## HgZn4STe4 [R3m, No. 160]
r²SCAN+rVV10 results
unit-cell volume (hexagonal axes): 825.6 Å³
number of atoms in the cell: 30

## CdAs [Pbca]
PET-MAD-S 1.6 (machine-learned potential) results
unit-cell volume (Z = 8): 382.4 Å³

## SrAu2O4 [I41/a, No. 88]
r²SCAN+U results
unit-cell volume: 393.1 Å³
number of atoms in the cell: 28

## Ru4Nb10O7 [P4/mmm, No. 123]
r2SCAN results
unit-cell volume: 280.6 Å³
number of atoms in the cell: 21

## zinc-blende AlP [F-43m, No. 216]
PBEsol results
unit-cell volume (8 atoms): 163.5 Å³

## NiAs-type SnCu [P63/mmc]
LDA results
unit-cell volume (4 atoms): 71.35 Å³
volume per atom: 17.84 Å³

## In3PAsSb [P3m1, No. 156]
PBEsol results
unit-cell volume: 174.5 Å³
number of formula units Z: 1

## Hf6O [R-3, No. 148]
r2SCAN results
unit-cell volume (hexagonal axes): 407.8 Å³
number of atoms in the cell: 21

## Sc4Ir3 [R-3m, No. 166]
r²SCAN+D4 results
unit-cell volume (hexagonal axes): 386.4 Å³
number of atoms in the cell: 21
volume per atom: 18.40 Å³

## ordered Sc0.8In0.2N [C2/m, No. 12]
r2SCAN results
unit-cell volume: 232.6 Å³
number of atoms in the cell: 20

## CuGaGeS4 [I-4, No. 82]
r2SCAN results
unit-cell volume (14 atoms): 282.4 Å³
volume per atom: 20.17 Å³

## Sr5Bi3 [P63/mcm]
PBEsol results
unit-cell volume: 596.4 Å³
number of atoms in the cell: 16
volume per atom: 37.27 Å³

## Sm2SiO5 [P21/c, No. 14]
r²SCANh results
unit-cell volume: 422.1 Å³
number of atoms in the cell: 32

## Zn3STe2 [C222, No. 21]
Stillinger-Weber (force field) results
remark: doubtful: it relaxed to a cell whose proportions differ from the given one's by over 8%
unit-cell volume (Z = 2): 287.1 Å³
volume per atom: 23.92 Å³

## Cu4FeS5 [Cmc21, No. 36]
PBE results
unit-cell volume: 712.4 Å³
number of atoms in the cell: 40

## PrRhAs [I41md, No. 109]
r2SCAN results
unit-cell volume (Z = 4): 258.0 Å³
volume per atom: 21.50 Å³

## Ga2B2AsSb3 [R3m, No. 160]
r2SCAN results
unit-cell volume (hexagonal axes): 524.3 Å³
number of formula units Z: 3

## K5RbBr6 [Cm]
HSE06 results
unit-cell volume: 912.8 Å³
number of atoms in the cell: 24

## SnSi2Ge3 [I-4m2]
SevenNet-0 (machine-learned potential) results
unit-cell volume: 289.2 Å³
number of atoms in the cell: 12

## TaNbAsP [Imm2, No. 44]
PBEsol results
unit-cell volume (8 atoms): 130.4 Å³
volume per atom: 16.30 Å³

## LiAg5In2Al4Se12 [I-4, No. 82]
HSE06 results
unit-cell volume (Z = 2): 1232 Å³
volume per atom: 25.67 Å³

## NbVMoO8 [Cm, No. 8]
mBEEF results
unit-cell volume: 300.9 Å³
number of formula units Z: 2

## Y4BiSbSe2 [P2/m]
r²SCAN+rVV10 results
unit-cell volume (8 atoms): 215.3 Å³

## LaPtTe [P-6m2, No. 187]
PBEsol results
unit-cell volume (3 atoms): 73.46 Å³
volume per atom: 24.49 Å³